Simulation summary

Sc4Ni2CuZn (R-3m) by r2SCAN → shear modulus G 42.3 GPa, tensile modulus 112 GPa, Poisson's coefficient ν 0.32, crystal density 5.33 g cm⁻³, bulk modulus 102 GPa, universal anisotropy index A^U 0.03
Mo3IrPtB3 (R3m) by r2SCAN → shear modulus G 74 GPa, tensile modulus 201 GPa
CaAsP (C2) by r2SCAN → shear modulus G 33.4 GPa, tensile modulus 80.4 GPa, Poisson's coefficient ν 0.20, crystal density 3.53 g cm⁻³, bulk modulus 41.8 GPa, universal anisotropy index A^U 0.47
C13H13NO2S (P2_1) by r²SCAN+rVV10 → shear modulus G 4.3 GPa, tensile modulus 11.6 GPa, Poisson's coefficient ν 0.34, crystal density 1.45 g cm⁻³, bulk modulus 12.1 GPa, universal anisotropy index A^U 1.8
Ca4PdPt2Ag (R-3m) by r2SCAN → shear modulus G 28.3 GPa, tensile modulus 74.1 GPa, Poisson's coefficient ν 0.31, crystal density 7.28 g cm⁻³, bulk modulus 65.1 GPa, universal anisotropy index A^U 0.04
Pd5PtAs (P4/mmm) by r2SCAN → shear modulus G 55.8 GPa, tensile modulus 152 GPa, Poisson's coefficient ν 0.36, crystal density 12.2 g cm⁻³, bulk modulus 181 GPa, universal anisotropy index A^U 0.39
CsH (Pm-3m) by r²SCAN+rVV10 → shear modulus G 12.3 GPa, tensile modulus 29.2 GPa, Poisson's coefficient ν 0.19, crystal density 4.17 g cm⁻³, bulk modulus 15.7 GPa, universal anisotropy index A^U 1.8 [observed: bulk modulus 14.2 GPa (8-coordinate, high-pressure phase); CsH (cubic, Fm-3m): density 3.42 g/cm³ (298 K)]
HfSbSe4 (C2/m) by r²SCAN+rVV10 → shear modulus G 19.4 GPa, tensile modulus 48.3 GPa, Poisson's coefficient ν 0.25, crystal density 6.48 g cm⁻³, bulk modulus 25.0 GPa, universal anisotropy index A^U 3.7
Li2MgNiAs2 (I-42d) by r²SCAN+rVV10 → shear modulus G 33 GPa, tensile modulus 83 GPa
Pd6Ag3Sn (C2/m) by r2SCAN → shear modulus G 40 GPa, tensile modulus 111 GPa
Ta3Nb2 (I4/mmm) by r2SCAN → shear modulus G 52.3 GPa, tensile modulus 144 GPa, Poisson's coefficient ν 0.38, crystal density 13.4 g cm⁻³, bulk modulus 192 GPa, universal anisotropy index A^U 0.02
VOF (P2_1) by r²SCAN+U → shear modulus G 69.4 GPa, tensile modulus 183 GPa, Poisson's coefficient ν 0.32, crystal density 4.33 g cm⁻³, bulk modulus 166 GPa, universal anisotropy index A^U 1.3 [observed: VOF (rutile, P42/mnm): density 4.41 g/cm³ (X-ray density, X-ray cell)]
SrV2O6 (Pnma) by r2SCAN → shear modulus G 45.5 GPa, tensile modulus 116 GPa, Poisson's coefficient ν 0.27, crystal density 4.22 g cm⁻³, bulk modulus 77.7 GPa, universal anisotropy index A^U 0.81
Mg3Pd3Zn2 (Immm) by r2SCAN → shear modulus G 43.6 GPa, tensile modulus 115 GPa, Poisson's coefficient ν 0.31, crystal density 7.07 g cm⁻³, bulk modulus 102 GPa, universal anisotropy index A^U 2.0
AgBiGe2S6 (C2/c) by r2SCAN → shear modulus G 15.6 GPa, tensile modulus 41.9 GPa, Poisson's coefficient ν 0.35, crystal density 4.59 g cm⁻³, bulk modulus 44.4 GPa, universal anisotropy index A^U 0.72
hexagonal PtPb by r2SCAN → shear modulus G 33.8 GPa, tensile modulus 91.7 GPa, Poisson's coefficient ν 0.36, crystal density 15 g cm⁻³, bulk modulus 106 GPa, universal anisotropy index A^U 0.93
LuNiAl2 (Cmcm) by r2SCAN → shear modulus G 70.4 GPa, tensile modulus 173 GPa, Poisson's coefficient ν 0.23, crystal density 7.13 g cm⁻³, bulk modulus 105 GPa, universal anisotropy index A^U 0.53
TiNi3Zn2 (P-3m1) by r2SCAN → shear modulus G 54.6 GPa, tensile modulus 148 GPa, Poisson's coefficient ν 0.36, crystal density 8.14 g cm⁻³, bulk modulus 173 GPa, universal anisotropy index A^U 5.3
α-cristobalite SiO2 (P41212) by r2SCAN → shear modulus G 43 GPa, tensile modulus 65 GPa [observed: shear modulus 39.1 GPa (low cristobalite), Young's modulus 65.2 GPa (low cristobalite)]
Ba11InSb2As7 (Iba2) by r²SCAN+rVV10 → shear modulus G 20 GPa, tensile modulus 49 GPa
Rb3Ce2BiSe6 (C2/m) by r²SCAN+rVV10 → shear modulus G 21.2 GPa, tensile modulus 53.4 GPa, Poisson's coefficient ν 0.26, crystal density 5.19 g cm⁻³, bulk modulus 37.3 GPa, universal anisotropy index A^U 0.99
BaMg6Si2 (P4/mmm) by r2SCAN → shear modulus G 35.5 GPa, tensile modulus 84.8 GPa, Poisson's coefficient ν 0.19, crystal density 2.67 g cm⁻³, bulk modulus 46.1 GPa, universal anisotropy index A^U 0.26
C6H13Cl2NO (P-1) by r²SCAN+rVV10 → shear modulus G 6.2 GPa, tensile modulus 16.0 GPa, Poisson's coefficient ν 0.30, crystal density 1.47 g cm⁻³, bulk modulus 12.8 GPa, universal anisotropy index A^U 1.3
NiRu2B2 (P4/mbm) by r2SCAN → shear modulus G 140 GPa, tensile modulus 369 GPa, Poisson's coefficient ν 0.31, crystal density 9.74 g cm⁻³, bulk modulus 331 GPa, universal anisotropy index A^U 0.17